Compound  Symmetry  System  Theory  Surface energy γ [J/m²]
lanthanum cobalt palladium phosphide (LaCoPdP<sub>2</sub>)  P4/nmm, no. 129  (110)-oriented surface, 6.2 Å thick layer  PBEsol  1.46
Nd<sub>2</sub>Ni<sub>2</sub>Sn intermetallic  Immm, no. 71  (001)-oriented surface, non-spin-polarized  r2SCAN  1.06
In<sub>2</sub>Fe<sub>4</sub>NaSbO<sub>12</sub>  R3, no. 146  (10-11)-oriented surface  r2SCAN+U  1.33
orthorhombic KCdF3  Pnma  (001) surface, ending in 2 F over F  r2SCAN  0.52